Task: estimate the GGA-PBE result for Mo₃MnC₃ (Cmcm).
Answer: total spin moment 0.00 μB per formula unit

Task: estimate the r2SCAN+U result for Mg₃Fe₃O₈ (C2/m).
Answer: total spin moment 0.00 μB per formula unit